Calculated properties

According to VASP (PBE, full mesh), Se in 8 µm of silicon, doped to 3e14 cm⁻³ has a first level above the valence edge of 0.382 eV, a last level's depth under the conduction edge of 0.433 eV and a log10 of the dark current of -16.4 A/cm².

According to DFT (LDA), rock-salt ScAs [Fm-3m] has a formation energy of -1.47 eV per atom. As measured, it has a formation enthalpy of -272.7 kJ/mol (NaCl type, 298 K).

According to DFT-PBEsol, hcp cadmium (+1.5% biaxial strain in the (10-10) plane) has a lattice constant c of 5.567 Å, a density of 8.744 g/cm³, a mean distance to the nearest neighbour of 2.959 Å, a shortest distance from Cd to its first shell of neighbours of 2.959 Å, a longest distance from Cd to its first shell of neighbours of 3.281 Å and a strain normal to the (10-10) plane of -0.771 %. Experiment gives unstrained Cd (hcp, P63/mmc) a = 2.979, c = 5.616 Å (polycrystal, 298 K, powder x-ray diffraction) and a density of 8650 kg/m³ (293 K).

According to r²SCAN+rVV10, H-phase Ti₂AlN has a volume of 13.0 Å³ per atom.